At the MACE-MPA-0 (machine-learned potential) level, Zn7S3Te2Se2 (Imm2, orthorhombic) shows a volume of the conventional unit cell of 663.8 Å³, a number of formula units Z of 2 and a volume per atom of 23.71 Å³.
According to r²SCAN+D3(BJ), C2Cl16Si6 (P-1, triclinic) has a unit cell volume (Z = 1) of 586.7 Å³.
At the EAM (force field) level, AlAgCo2 (P4/mmm, tetragonal) shows a conventional cell volume (Z = 1) of 56.63 Å³.
At the r2SCAN meta-GGA level, tetragonal AgCsCl2 shows a volume of the unit cell (Z = 2) of 252.7 Å³ and a volume per atom of 31.59 Å³.
At the r2SCAN meta-GGA level, CoMn22B6 (Fm-3m, cubic) shows a unit cell volume (Z = 4) of 1289 Å³.
At the r2SCAN meta-GGA level, Ga2AlP3 (I-4m2) shows a cell volume (Z = 2) of 244.3 Å³.
According to r2SCAN meta-GGA, TiScCN (R3m, rhombohedral) has a unit cell volume (hexagonal axes) of 129.6 Å³ and a number of formula units Z of 3.
According to DFT (PBEsol), In3AlMg2Y6 (I4mm, tetragonal) has a volume of the unit cell of 606.9 Å³ and a number of formula units Z of 2.
According to r2SCAN meta-GGA, CaCu5-type Cu5La (P6/mmm, hexagonal) has a unit-cell volume (6 atoms) of 93.43 Å³.
At the r²SCAN+rVV10 level, CuIrO4 (Cmmm, orthorhombic) shows a unit-cell volume of 121.6 Å³ and a number of atoms in the cell of 12.
According to DFT-LDA, Al3B3N5Sb (Cm, monoclinic) has a volume of the conventional unit cell of 342.8 Å³ and a number of atoms in the cell of 24.
According to HSE06 hybrid DFT, NiV (Pm-3m, cubic) has a volume of the conventional unit cell of 25.20 Å³ and a number of formula units Z of 1.
At the r2SCAN meta-GGA level, Y2LiCsO4 (R3m, rhombohedral) shows a unit cell volume (hexagonal axes) of 381.6 Å³ and a number of formula units Z of 3.
At the r2SCAN meta-GGA level, Sn3Zr2Y3 (P63/mcm, hexagonal) shows a volume of the conventional unit cell (16 atoms) of 413.9 Å³ and a volume per atom of 25.87 Å³.
At the PET-OMat-S (machine-learned potential) level, SnSiGe2 (P3m1) shows a unit cell volume of 103.5 Å³, a number of formula units Z of 1 and a volume per atom of 25.88 Å³.
According to DFT-LDA, Ta3Ir4Zn (P2/m) has a cell volume (Z = 2) of 239.4 Å³.